First-principles data

Calculations on fluoborite (Mg3(BO3)F3) (temp. 300 K) with r2SCAN yield a lattice thermal conductivity along the a axis of 8.6 W m⁻¹ K⁻¹, a κ_lat (b axis) of 8.6 W m⁻¹ K⁻¹ and a LTC along the c-axis of 22 W m⁻¹ K⁻¹.
With r2SCAN, we obtain for Sc4AsS2 (Cmcm, orthorhombic) a R at λ = 450 nm of 36 %, a R at λ = 550 nm of 42 %, a R at λ = 633 nm of 45 % and a R at λ = 650 nm of 46 %.
Calculations on V3W2Ru (P4/mmm) with r2SCAN yield an imaginary part of the interband dielectric function at 0.5 eV of 50, an imaginary part of the interband dielectric function at 0.75 eV of 46, an imaginary part of the interband dielectric function at 1 eV of 46, an imaginary part of the interband dielectric function at 1.25 eV of 38, an imaginary part of the interband dielectric function at 1.5 eV of 33 and an imaginary part of the interband dielectric function at 2 eV of 33.
With PBEsol, we obtain for MgAg3ZnGa (P21/m, monoclinic) a Debye temperature from elastic constants of 263.5 K.